First-principles data

crystal	space group	theory	remark	total magnetic moment [μB per formula unit]
La2MoO6	#121	PBE	-	0.00
SrO2	C2/c	HSE06	-	0.00
La5Ir2Pt2	#64	r2SCAN	-	0.00
szomolnokite (FeSO4·H2O)	#15	revPBE+D3	D3 may have made this false; in its own antiferromagnetic order	0.00
BaLaAgTe3	#62	r2SCAN+rVV10	-	0.00
CaLaRu2O6	#225	PBEsol	another spin order may be lower	2.66
Mn2IrPd	#123	PBE	not the ground state	8.72
La3Mg2Zn	#65	r2SCAN	-	0.00
La3CrSi6O18	#149	r2SCAN	the magnetic order is undecided	3.00
K2Be2F7	#12	r2SCAN	-	1.00
Na3PdC2	#166	vdW-DF-cx	-	0.00
Ti2MoSn	#63	r2SCAN	-	0.00
Be5CO5	#8	r2SCAN	-	0.00
TlMn2S4	#10	r2SCAN	the magnetic order is undecided	7.0
Co4PdPt3	#139	r2SCAN	another spin order may be lower	9.87
NaFeW2O8	#13	r2SCAN+U	-	0.00
YbVO4	#141	r2SCAN	-	0.00
FeRu3Pt8	#12	PBEsol	not the ground state; doubtful	4.13
NdCrS3	#62	r2SCAN	4f moments left out	0.00
In(OH)2F·H2O	#7	r2SCAN+rVV10	-	0.00
K3WO5	Pnma	r2SCAN+U	-	0.00
Sr2Zn2O(BO3)2	#149	r2SCAN+rVV10	-	0.00
Ni5Au	Cmmm	HSE06	doubtful: the cell isn't fully relaxed	4.64
EuCoTeO6	#163	r2SCAN+U	-	0.00